Simulation summary

CuAg3Au3In3 [P3m1] | PET-OMat-S (machine-learned potential) | cell volume 205.8 Å³ | number of atoms in the cell 10 | volume per atom 20.58 Å³
AuCuZn2 [Pmmn] | DFT-PBEsol | unit-cell volume (Z = 2) 110.9 Å³
RbO3Cl [R3m] | DFT-PBEsol | cell volume (hexagonal axes, Z = 3) 259.0 Å³
L21 ScCo2Sn | DFT-r2SCAN | cell volume 235.9 Å³ | number of formula units Z 4
ZnIn2SeS3 [Cm] | PET-OMat-S (machine-learned potential) | cell volume (Z = 2) 359.1 Å³
As4Se3SBr4 [Cm] | HSE06+D3 | cell volume V (Z = 2) 663.6 Å³
Ta2Nb2VN5 [P3m1] | DFT-PBEsol | unit cell volume (Z = 1) 102.3 Å³
TiSiO4 [P-421m] | SevenNet-0 (machine-learned potential) | unit-cell volume (Z = 2) 111.8 Å³
AuCrS2 [R-3m] | DFT-PBEsol | volume of the unit cell (hexagonal axes) 219.2 Å³ | number of atoms in the cell 12 | volume per atom 18.27 Å³
LiNi8Ga3O16 [C2] | DFT-r2SCAN | cell volume (Z = 2) 543.8 Å³
TiNbSe4 [P2/m] | r²SCAN+rVV10 | volume of the unit cell (6 atoms) 132.4 Å³ | volume per atom 22.06 Å³
Ta6Mo12Ga5AlB24 [Pmm2] | DFT-r2SCAN | conventional cell volume 495.4 Å³ | number of atoms in the cell 48 | volume per atom 10.32 Å³
Mg16SeS15 [I-43m] | r²SCANh | unit cell volume 1460 Å³ | number of atoms in the cell 64
W2MoC3 [P-6m2] | PET-OMat-S (machine-learned potential) | conventional cell volume (6 atoms) 63.12 Å³ | volume per atom 10.52 Å³
Y4Sb2O [I4/mmm] | DFT-r2SCAN | cell volume V (14 atoms) 341.9 Å³ | volume per atom 24.42 Å³
rock-salt MgTe | DFT-HSE06 | conventional cell volume 209.0 Å³ | number of atoms in the cell 8